[HSE06] (0001)-oriented hexagonal Rb3V2Br9 surface in P6_3/mmc, top layer Rb, then 3 Br, from the bulk band edges: conduction band minimum below the vacuum level = 4.57 eV
[r²SCAN+rVV10] CuPd(110) on HfO2(100) (polar orthorhombic hafnia structure): equilibrium interface separation d_eq = 1.81 angstrom
[r2SCAN] barium tetragermanate-type BaSi4O9 in P321: V_zz(Ba) = 17.6 ×10²¹ V/m², barium electric field gradient (EFG) asymmetry parameter = 0.50, absolute value of eQV_zz/h at the barium nucleus = 100 MHz, frequency of the uppermost Ba NQR line = 52.3 MHz
[r2SCAN] tetragonal MgGaRhO4 in P4_122: average on-site harmonic force constant for magnesium = 182 N/m, average on-site harmonic force constant for gallium = 275 N/m, average on-site harmonic force constant for rhodium = 553 N/m, average on-site harmonic force constant for oxygen = 238 N/m
[a hydrogen-like model (on r²SCAN+rVV10's band mass)] AsP in Pnnm, interstitial H (remark: a hydrogen-like estimate): defect donor level below the conduction band edge = 0.07 eV, ionization energy of the deepest defect level, measured from the nearer band edge = 0.07 eV
[r²SCAN+rVV10] hexagonal W2SeS3 in P-6m2: m_h (∥ ab) = 0.64 m_0, m_h* (∥ c) = 1.1 m_0
[r2SCAN] ScZrN2 in P4/mmm, neutral N vacancy, N-rich: defect formation enthalpy ΔH_f = 4.25 eV
[r2SCAN] θ-aluminum(III) oxide, hafnium–hafnium defect pair (Hf_Al–Hf_Al) (remark: the host may rearrange around Hf_Al–Hf_Al(-1); the host may rearrange around Hf_Al–Hf_Al(-2)): double acceptor level (-1/-2) above E_v = 5.19 eV